Task: estimate the DFT (r2SCAN) result for lithium niobium tungsten oxide (LiNbWO6) (space group R3).
Answer: maximum electromechanical coupling coefficient k_t² 48.0 %, maximum longitudinal piezoelectric strain coefficient 99.7 pC/N, maximum longitudinal piezoelectric constant e33 6.31 C/m2, highest e31,f of a substrate-clamped film 7.72 C/m2, piezoelectric voltage coefficient g33 along the direction of its maximum 94.4 mV m/N and max. harvester FoM e31,f²/ε 88.4 GPa